| compound | space group | case | method | remark | result |
|---|---|---|---|---|---|
| BiSb3Te6 | R-3m, rhombohedral | V_Bi | r2SCAN+rVV10 with HSE06 band edges | - | (0/−) charge transition level above the VBM 0.00 eV; (0/−) charge transition level below the CBM 0.52 eV; (−/2−) charge transition level above the VBM 0.00 eV; (−/2−) charge transition level below the CBM 0.52 eV; (2−/3−) charge transition level above the VBM 0.01 eV; (2−/3−) charge transition level below the CBM 0.51 eV |
| F22O2SrZr6 | P63mc, hexagonal | V_O, Wyckoff position 2b at (1/3, 2/3, 0.35) | HSE06 hybrid DFT | further charges may be stable; The perfect crystal gains by a distortion that a defect or a carrier set off in another calculation, so it is probably unstable at 0 K, and these numbers are for the undistorted form | (2+/0) charge transition level above the VBM 5.83 eV; (2+/0) charge transition level below the CBM 0.95 eV |
| ZrNBr | R-3m | V on Zr's site | DD-RSH-CAM | - | (0/−) charge transition level above the VBM 1.31 eV; (0/−) charge transition level below the CBM 1.59 eV |
| wurtzite GaN | P63mc, hexagonal | N_i-B_Ga complex | r2SCAN meta-GGA | - | (3+/2+) charge transition level above the VBM -0.21 eV; (2+/+) charge transition level above the VBM 0.22 eV; (+/0) charge transition level above the VBM 0.99 eV; (0/−) charge transition level above the VBM 1.91 eV |
| moganite (O2Si) | C2/c, monoclinic | B_Si, Wyck. 8f, x/a = 0.17, y/b = 0.25, z/c = 0.15 | r2SCAN with HSE06 band edges | further charges may be stable | (0/−) charge transition level above the VBM 2.92 eV; (0/−) charge transition level below the CBM 4.85 eV |
| BO12S3Y | C2/c, monoclinic | Cl_O, Wyck. 8f, x/a = 0.15, y/b = 0.15, z/c = 0.32 | DD-RSH-CAM | - | (+/−) charge transition level above the VBM 5.55 eV; (+/−) charge transition level below the CBM 5.05 eV |
| α-Al2O3 | R-3c | La on Al's site next to interstitial H | PBE0 | - | (2+/+) charge transition level above the VBM 0.81 eV; (+/−) charge transition level above the VBM 6.03 eV |
| AsS2Sb2 | C2/m, monoclinic | V_As | HSE06 hybrid DFT | - | (+/0) charge transition level above the VBM 0.64 eV; (+/0) charge transition level below the CBM 0.00 eV |
| Hg4MgS5 | I-4m2, tetragonal | V_S, Wyckoff position 2c at (0, 0.5, 0.25) | HSE06 hybrid DFT | further charges may be stable | (2+/+) charge transition level above the VBM 0.94 eV; (2+/+) charge transition level below the CBM 0.02 eV; (+/0) charge transition level above the VBM 0.96 eV; (+/0) charge transition level below the CBM 0.00 eV |
| melt-quenched amorphous gallium-oxygen (40 at.% Ga and 60 at.% O) | - | Ti_Ga, site-averaged | HSE06 hybrid DFT | this method failed its lab check; a learned potential made the glass; often metastable | (+/0) charge transition level above the VBM 3.73 eV; (+/0) charge transition level below the CBM 0.02 eV |
| sinoite (N2OSi2) | - | V_O | HSE06 hybrid DFT | further charges may be stable | (2+/0) charge transition level above the VBM 1.30 eV; (2+/0) charge transition level below the CBM 5.28 eV; (0/−) charge transition level above the VBM 5.73 eV; (0/−) charge transition level below the CBM 0.86 eV; (−/2−) charge transition level above the VBM 6.44 eV; (−/2−) charge transition level below the CBM 0.15 eV |
| monoclinic HfO2 | P21/c, monoclinic | Sn_Hf-Mg_Hf complex | HSE06 hybrid DFT | - | (0/2−) charge transition level above the VBM 1.44 eV; (0/2−) charge transition level below the CBM 4.25 eV; (2−/4−) charge transition level above the VBM 4.79 eV; (2−/4−) charge transition level below the CBM 0.90 eV |
| AlAuTe2 | P42/m, tetragonal | V_Te | HSE06 hybrid DFT | further charges may be stable | (2+/0) charge transition level above the VBM 0.28 eV; (2+/0) charge transition level below the CBM 2.15 eV |
| MgO3Se | Pnma, orthorhombic | N_O, Wyckoff position 4c at (0.07, 0.25, 0.82) | r2SCAN with HSE06 band edges | - | (+/0) charge transition level above the VBM 0.50 eV; (+/0) charge transition level below the CBM 5.11 eV; (0/−) charge transition level above the VBM 2.21 eV; (0/−) charge transition level below the CBM 3.40 eV |
| monoclinic Cu2GeS3 | - | V_Cu, site 4a: 0 0.08 0 | HSE06 hybrid DFT | - | (0/−) charge transition level above the VBM 0.06 eV; (0/−) charge transition level below the CBM 1.14 eV |
| diamond cubic Si | - | Se_Si-B_Si complex | r2SCAN meta-GGA | at or just beyond a band edge in HSE06 | (0/−) charge transition level above the VBM 0.85 eV |